First-principles data

According to PBEsol+DMFT, VNb₃S₈ [P6̄m2, #187] has an electronic heat capacity coefficient γ of 36.94 mJ/(mol K²).